First-principles data

Crystal, Symmetry, Case, Method, Result
tetragonal Ca2Pd4Ga3Al, P-4m2, -, r²SCAN, C11 104 GPa; C12 84.1 GPa; C13 92.0 GPa; C33 132 GPa; C44 36.7 GPa; C66 34.6 GPa
orthorhombic Sr2PtGa3, Pmm2, -, r²SCAN, density of states at the Fermi level with spin-orbit coupling 0.54 per eV per atom
tetragonal Ag2CdSnS4, I-42m, -, r²SCAN+rVV10, mean Bader atomic volume of silver 22.3 Å3; mean Bader atomic volume of cadmium 20.4 Å3; mean Bader atomic volume of tin 18.7 Å3; mean Bader atomic volume of sulfur 27.4 Å3
Y2Cu2O2TeSe, P4mm, holes, r²SCAN+SOC, highest power factor normalised by the relaxation time at 300 K 22 ×10¹⁰ W/(m K² s); highest power factor normalised by the relaxation time at 600 K 53 ×10¹⁰ W/(m K² s); highest power factor normalised by the relaxation time at 900 K 73 ×10¹⁰ W/(m K² s)